DFT results

r²SCAN+rVV10 gives EuHI (No. 129) a pressure derivative of the band gap of -81.6 meV/GPa, a calculated band gap volume deformation potential of 1.39 eV, a calculated rate of change of the minimum vertical gap with the natural logarithm of volume of 0.92 eV, a relative change in magnetic moment per unit volumetric strain, (dM/M)/(dV/V) of 0.00 and an incompressibility K of 17.1 GPa.

r²SCAN+rVV10 predicts that thallium silver iodide (Tl2AgI3) (No. 148) has a pressure derivative of the band gap of -49.6 meV/GPa, a calculated band gap volume deformation potential of 1.10 eV, a calculated rate of change of the minimum vertical gap with the natural logarithm of volume of 0.42 eV and an incompressibility K of 22.2 GPa.

r²SCAN+U gives Mo4Co5Na2O16Cl4 (No. 2) a pressure derivative of the band gap of -28.5 meV/GPa, a calculated band gap volume deformation potential of 1.82 eV, a calculated rate of change of the minimum vertical gap with the natural logarithm of volume of 1.72 eV, a relative change in magnetic moment per unit volumetric strain, (dM/M)/(dV/V) of 0.02 and an incompressibility K of 63.9 GPa.

r²SCAN+rVV10 predicts that C8H10CdClN5O2S2 (P21) has a pressure derivative of the band gap of -41.6 meV/GPa, a calculated band gap volume deformation potential of 0.82 eV, a calculated rate of change of the minimum vertical gap with the natural logarithm of volume of 0.82 eV and an incompressibility K of 19.7 GPa.

r²SCAN+rVV10 gives GeS (No. 186) a pressure derivative of the band gap of -517 meV/GPa, a calculated band gap volume deformation potential of 9.06 eV, a calculated rate of change of the minimum vertical gap with the natural logarithm of volume of 6.45 eV and an incompressibility K of 17.5 GPa. Experimentally, GeS (alpha-SnS type, Pnma) has a bulk modulus of 40.7 GPa.

r²SCAN+rVV10 gives lead selenide (PbSe) (No. 139) a pressure derivative of the band gap of -157 meV/GPa, a calculated band gap volume deformation potential of 4.13 eV, a calculated rate of change of the minimum vertical gap with the natural logarithm of volume of 3.84 eV and an incompressibility K of 26.2 GPa. Measurements on PbSe (Fm-3m) find a bulk modulus of 50 GPa. Measurements on PbSe (phase not stated) find a pressure slope of the gap of -92 meV/GPa (77 K, direct gap, spontaneous emission peak shift).

r2SCAN gives magnesium vanadium nitride (Mg3VN3) (No. 63) a pressure derivative of the band gap of -13.2 meV/GPa, a calculated band gap volume deformation potential of 1.60 eV, a calculated rate of change of the minimum vertical gap with the natural logarithm of volume of 1.62 eV and an incompressibility K of 121 GPa.

r²SCAN+U gives lanthanum cobalt fluoride (LaCoF5) (No. 15) a pressure derivative of the band gap of -12.0 meV/GPa, a calculated band gap volume deformation potential of 0.95 eV, a calculated rate of change of the minimum vertical gap with the natural logarithm of volume of 0.94 eV, a relative change in magnetic moment per unit volumetric strain, (dM/M)/(dV/V) of 0.02 and an incompressibility K of 79.4 GPa.